amorphous La–Al–O (20 at.% La, 20 at.% Al and 60 at.% O), Nb at the Al position, site average by HSE06 hybrid DFT (remark: this method missed its lab check; a learned potential made the glass) -> ε_vert(-1→0) − E_VBM 3.49 eV, EC − Et, vertical transition -1 → 0 1.79 eV